Formula, Space group, Functional, Result
tetragonal Na₁₄Hg, "P4₂/mnm, No. 136", r2SCAN, unit-cell volume (30 atoms) 1054 Å³
orthorhombic MgCdZn₂O₄, "Cmmm, No. 65", N12, cell volume 165.2 Å³; number of formula units Z 2
Fr2Ag3I2Br3, C2/m, HSE06, volume of the unit cell (Z = 2) 781.8 Å³
trigonal MgCd₃Hg₂S₆, "P3m1, No. 156", r²SCAN+D3(BJ)-ATM+SOC, unit cell volume (Z = 1) 297.1 Å³